Computed values

monoclinic Mn3Al4Cr2O12 (manganese aluminum chromium oxide) in C2/m | r2SCAN+U | hole mass (along b) 11 m_e | hole mass (at 9° from c) 29 m_e
monoclinic Ti2Ru2C3 (titanium ruthenium carbide) in C2/m | r2SCAN | lowest optical phonon at the zone centre (negative if imaginary) 169.7 cm⁻¹
PrB6 in Pm-3m | r2SCAN | colour CIELAB (L*) 41 | colour CIELAB (a*) 15 | colour CIELAB (b*) -27 | colour CIELAB (C*) 31
Ge(001)/NiGe(001) heterointerface with Sn atoms occupying Ge sites, areal density 1.03 × 10¹⁴ cm⁻² | r2SCAN (remark: the contact is strongly strained; an idealized interface; this method failed its lab check) | energy relative to the main interface site (in place of Ge, in the interior of NiGe) 0.56 eV
triclinic sodium manganese pyrophosphate in P-1 | r2SCAN+U and HSE06 | electronic permittivity 2.52 | ionic permittivity 6.43 | refractive index 1.59 | birefringence 0.012 | reflectance below the gap 0.052 | electronic polarisability 11.6 Å³ per formula unit
rhombohedral chromium tribromide in R-3 | r2SCAN+U+rVV10 shifted to the HSE06 gap | onset of direct absorption at 1 per μm 3.11 eV | calculated onset above band gap 0.14 eV | onset of direct absorption at 10 per μm 3.26 eV | direct absorption at 589 nm 0.00 per μm | efficiency of an ideal solar cell 0.5 μm thick by direct absorption 3.2 %
c-indium(III) oxide, complex formed by an indium-site vacancy and a molybdenum substitutional on indium | HSE06 (remark: shallow levels aren't counted) | lowest stable charge 0 e
monoclinic Cd2Al2Se5 (cadmium aluminum selenide) in P2_1 | r2SCAN+rVV10 | energy above hull 4 meV/atom | cohesive energy 3.53 eV/atom | density 4.82 g/cm³
tetragonal Nb4FeP (niobium iron phosphide) in P4/mcc | r2SCAN | shear modulus 92.9 GPa | Young's modulus 240 GPa | Poisson ratio 0.29 | density 8.02 g/cm³ | hydrostatic bulk modulus 194 GPa | universal anisotropy index 0.02
cubic Nb3Ir intermetallic in Pm-3n | r2SCAN, quasi-harmonic to first order | mean linear thermal expansion at 300 K by r2SCAN 5.2 10⁻⁶/K | mean linear thermal expansion from 300 to 1000 K by r2SCAN 5.4 10⁻⁶/K | mean Grüneisen parameter at 300 K by r2SCAN 1.56 | thermal pressure coefficient at 300 K by r2SCAN 3.63 MPa/K
tetragonal CaCuO2 (calcium copper oxide) in P4/mmm, -1% uniaxial strain parallel to [100] | SevenNet-0 (machine-learned potential) | energy relative to the unstrained cell 0.723 meV/atom | uniaxial stress, positive in tension -1.947 GPa
monoclinic CoNi3Zn intermetallic in P2_1/m | r2SCAN | energy of formation -0.04 eV per atom
monoclinic C18H12Cl4 in P2_1/c | r2SCAN+rVV10 | energy above hull 200 meV/atom | cohesive energy 5.08 eV/atom | density 1.61 g/cm³
orthorhombic Bi3C2Y7 in Cmmm | r2SCAN+rVV10 | mean Bader basin volume (Y) 17.8 Å³ | mean Bader basin volume (C) 18.9 Å³ | mean Bader basin volume (Bi) 44.4 Å³
delta-germanium disulfide, sulfur-site vacancy, 16d site (0, 0.25, 0.01) | HSE06 (remark: further charges may be stable) | transition level above valence band (+2/0) 0.77 eV | transition level below conduction band (+2/0) 2.58 eV | transition level above valence band (0/-1) 2.64 eV | transition level below conduction band (0/-1) 0.71 eV | transition level above valence band (-1/-2) 3.11 eV | transition level below conduction band (-1/-2) 0.24 eV
orthorhombic ordered Si0.5Sn0.5 in Pnnm | mBEEF (remark: doubtful: it includes the strain energy of another functional's geometry) | energy of formation 0.14 eV per atom
cubic HgIn2Bi intermetallic in Fm-3m | r2SCAN+rVV10 | states at Fermi level with spin-orbit coupling 0.34 per eV per atom
orthorhombic Ta5Pd intermetallic in Cmmm | PBEsol (remark: without LO-TO splitting) | top optical phonon 185 cm⁻¹
tetragonal ordered SrSe0.8Te0.2 in I4/m | HSE06 | bulk modulus 41 GPa
orthorhombic AsCaMgPSr in Cmc2_1, electron carriers | HSE06+SOC | highest power factor over relaxation time (with a coefficient of at least 100 microvolt per K, 600 K) 10 ×10¹⁰ W/(m K² s) | highest power factor over relaxation time (with a coefficient of at least 100 microvolt per K, 900 K) 22 ×10¹⁰ W/(m K² s)
BaBi2S4 in Cmcm, (001) surface, ending in S over Bi, from the bulk band edges | r2SCAN+rVV10 | surface ionization energy 5.76 eV
tetragonal Li5TlO4 (lithium thallium oxide) in P4_2/nmc, dysprosium substitutional on thallium, under the most favorable growth conditions for the defect | r2SCAN with HSE06 band edges | formation energy with Fermi level in mid gap 0.52 eV
orthorhombic CsDyZnTe3 (cesium dysprosium zinc telluride) in Cmcm | revTPSS (remark: 4f levels left out) | calculated least direct gap 1.41 eV [experimental value: band gap 2.12 eV (orthorhombic, approximate)]
tetragonal ordered CdSn0.5Si0.5As2 in I-42m | PET-MAD-S 1.6 (machine-learned potential) | shear modulus (Hill average) 28.02 GPa | Young's modulus (Hill average) 72.33 GPa | elastic constant C11 79.05 GPa | elastic constant C12 44.88 GPa | elastic constant C13 45.76 GPa | elastic constant C33 88.87 GPa